According to r²SCAN+U+rVV10, monoclinic MnSO3·3H2O has an elastic stiffness constant C44 of 21.2 GPa, an elastic stiffness constant C55 of 20.4 GPa, an elastic stiffness constant C66 of 24.4 GPa, an elastic stiffness constant C15 of -0.8 GPa, an elastic stiffness constant C25 of 0.9 GPa and an elastic stiffness constant C35 of -3.4 GPa. According to r2SCAN, Zn3RhSr [No. 12] has an elastic stiffness constant C46 of 12.1 GPa. According to r2SCAN, Sn4Pd4La3 [No. 71] (remark: elastically unstable) has an elastic stiffness constant C11 of 88.7 GPa, an elastic stiffness constant C12 of 54.9 GPa, an elastic stiffness constant C13 of 69.3 GPa, an elastic stiffness constant C22 of 144 GPa, an elastic stiffness constant C23 of 85.6 GPa and an elastic stiffness constant C33 of 142 GPa. According to r2SCAN, Zn4AuAg3La2 [No. 115] (remark: elastically unstable) has an elastic stiffness constant C11 of 94.7 GPa, an elastic stiffness constant C12 of 64.8 GPa, an elastic stiffness constant C13 of 75.8 GPa, an elastic stiffness constant C33 of 87.1 GPa, an elastic stiffness constant C44 of 2.9 GPa and an elastic stiffness constant C66 of -9.0 GPa. According to r²SCAN+rVV10 and r²SCAN, ordered MgSe0.75S0.25 [No. 160] has an elastic stiffness constant C11 of 83.2 GPa, an elastic stiffness constant C12 of 40.6 GPa, an elastic stiffness constant C13 of 35.1 GPa, an elastic stiffness constant C33 of 89.8 GPa, an elastic stiffness constant C44 of 15.3 GPa and an elastic stiffness constant C14 of 8.0 GPa. At the r²SCAN+rVV10 level, Hg3(SO4)2(OH)2·H2O [No. 15] shows an elastic stiffness constant C44 of 15.1 GPa, an elastic stiffness constant C55 of 18.8 GPa, an elastic stiffness constant C66 of 10.9 GPa, an elastic stiffness constant C15 of 4.4 GPa, an elastic stiffness constant C25 of -4.2 GPa and an elastic stiffness constant C35 of -3.1 GPa. According to r2SCAN, In2AgHf [No. 123] has an elastic stiffness constant C11 of 147 GPa, an elastic stiffness constant C12 of 77.6 GPa, an elastic stiffness constant C13 of 74.2 GPa, an elastic stiffness constant C33 of 156 GPa, an elastic stiffness constant C44 of 55.5 GPa and an elastic stiffness constant C66 of 55.6 GPa. According to r2SCAN, AuRb3Ge4 [No. 59] has an elastic stiffness constant C11 of 32.4 GPa, an elastic stiffness constant C12 of 11.5 GPa, an elastic stiffness constant C13 of 8.9 GPa, an elastic stiffness constant C22 of 26.3 GPa, an elastic stiffness constant C23 of 9.2 GPa and an elastic stiffness constant C33 of 79.3 GPa.